DFT results

PBE+D3(BJ) run on HfSnSe4 (space group P2/m, monoclinic) finished: cell volume (6 atoms) = 151.0 Å³
r²SCAN run on MnGa4 (space group Im-3m, cubic) finished: cell volume = 173.4 Å³, number of formula units Z = 2
LDA run on CaMg2N2 (calcium magnesium nitride) (space group P-3m1, trigonal) finished: cell volume = 62.86 Å³, number of formula units Z = 1
SCAN+rVV10 run on Mg2LaAu2Ga2 (space group R-3m, rhombohedral) finished: cell volume (hexagonal axes) = 433.3 Å³, number of formula units Z = 3